SiSeS in C2/m, No. 12, fluorine substituting for selenium (F_{Se}) by r2SCAN+rVV10 with HSE06 band edges => unpaired electrons (charge +1) 0.00, unpaired electrons (charge 0) 1, unpaired electrons (charge -1) 0.00
BiSiTe3 in P-31m, F on Te's site by r2SCAN+rVV10 with HSE06 band edges (remark: further charges may be stable) => unpaired electrons (charge +1) 0.00, unpaired electrons (charge 0) 1
Ca4SiN4 in P21/c, No. 14, carbon substituting for nitrogen (C_{N}), Wyckoff 4e, x = 0.4, y = 0.53, z = 0.6 by r2SCAN with HSE06 band edges (remark: further charges may be stable) => unpaired electrons (charge +3) 0.00, unpaired electrons (charge +2) 1, unpaired electrons (charge 0) 1, unpaired electrons (charge -1) 0.00
monoclinic ZrO2 in P21/c, Co on Zr's site by r2SCAN with HSE06 band edges => unpaired electrons (charge -3) 2
LiSi2N3 in Cmc21, No. 36, aluminum substituting for silicon (Al_{Si}) by r2SCAN with HSE06 band edges (remark: further charges may be stable) => unpaired electrons (charge 0) 1, unpaired electrons (charge -1) 0.00
KPt2S3 in R-3m, No. 166, phosphorus substituting for sulfur (P_{S}) by r2SCAN with HSE06 band edges => unpaired electrons (charge +1) 0.00, unpaired electrons (charge 0) 1, unpaired electrons (charge -1) 0.00
NaAu(IO3)4 in P1, No. 1, hydrogen in an interstitial position (H_{i}) by r2SCAN with HSE06 band edges => unpaired electrons (charge +1) 0.00, unpaired electrons (charge 0) 1, unpaired electrons (charge -1) 0.00
Dy2ZnS4 in Pnma, No. 62, zinc vacancy (V_{Zn}) by r2SCAN with HSE06 band edges => unpaired electrons (charge +4) 0.00, unpaired electrons (charge +3) 1, unpaired electrons (charge +2) 0.00, unpaired electrons (charge -1) 1, unpaired electrons (charge -2) 0.00